Calculated properties

Q: What does SG4 give for Pt substituting for Au in A15 Ta3Au [Pm-3n] (1 in 8) (remark: doubtful: it includes the strain energy of another functional's geometry)?
A: The substitution energy E_sub is -1.42 eV.

Task: estimate the r2SCAN result for Zn3SeS2 [No. 9] (at 600 K).
Answer: frequency below which phonons contribute 50% of κ_L in 100 nm grains 56 cm-1 and frequency below which phonons contribute 90% of κ_L in 100 nm grains 122 cm-1

Q: What does r2SCAN+rVV10 give for P42/mnm TiO2(110) on C2/c Ta2O5(110)?
A: The interface separation energy is 0.827 J m-2, the d_min (film–substrate) is 1.76 Å and the interface dipole barrier is -0.141 eV.

Task: estimate the r2SCAN+rVV10 result for the Nb3Te(110)/In2O3(110) interface.
Answer: d_min (film–substrate) 2.00 Å and interface dipole barrier -0.22 eV

Q: What does r2SCAN give for HfV3C2As2 [No. 156]?
A: The normalized first moment of the occupied As 4s projected density of states about E_F is -11.82 eV, the 4p-projected electron count per As site in the occupied bands is 3.6 and the normalized first moment of the occupied As 4p projected density of states about E_F is -4.01 eV.

Task: estimate the r2SCAN result for the (213) surface of ZrGaAl2 [I4/mmm].
Answer: work function Φ 3.92 eV

Task: estimate the r2SCAN+rVV10 result for glassy Si0.5K0.3P0.2Ox (remark: a learned potential made the glass).
Answer: ε_∞ 2.19 and ε(0) 5.66

Q: What does PBEsol give for Ba2AlO4 [No. 139]?
A: The softest optical mode frequency at q = 0 (negative if unstable) is 96.48 cm-1.

Task: estimate the r2SCAN+U and HSE06 result for CrOF3 [No. 76].
Answer: static k value 6.3

Task: estimate the r2SCAN result for V2O3(SeO4)2 [No. 15].
Answer: convex hull distance ΔE_hull 28 meV/atom, cohesive energy per atom 4.47 eV per atom and density 3.70 g/cm3

Task: estimate the r2SCAN result for Y2Co17C [No. 12].
Answer: 4d-projected electron count per Y site in the occupied bands 2.3, normalized first moment of the occupied Y 4d projected density of states about E_F -2.88 eV, 3d-projected electron count per Co site in the occupied bands 7.7, normalized first moment of the occupied Co 3d projected density of states about E_F -2.89 eV, 2p-projected electron count per C site in the occupied bands 3.5 and normalized first moment of the occupied C 2p projected density of states about E_F -4.84 eV

Task: estimate the PET-OMAD-S (machine-learned potential) result for HfNb3O8 [No. 166] (+2% biaxial strain in the (0001) plane).
Answer: V/N 10.4 Å3/atom

Q: What does r2SCAN+rVV10 give for Cs2TiBr2F4 [I4/mmm]?
A: The V_zz at the Cs nucleus is 8.35 ×10²¹ V/m², the EFG asymmetry parameter η at the Cs site is 0.00, the Cs quadrupolar coupling constant C_Q (absolute value) is 0.693 MHz, the frequency of the uppermost Cs NQR line is 0.148 MHz, the V_zz at the Ti nucleus is 10.2 ×10²¹ V/m² and the EFG asymmetry parameter η at the Ti site is 0.00.

Task: estimate the r2SCAN+rVV10 result for the Au(111)/LiH(100) interface.
Answer: d_min (film–substrate) 1.75 Å and interface dipole barrier 1.62 eV

Q: What does HSE06 give for Mn2IrS6 [No. 2]?
A: The computed 1L band gap is 0.73 eV.

Q: What does r2SCAN give for Y6RhGa2 [P-62m]?
A: The V/N is 25.7 Å3/atom.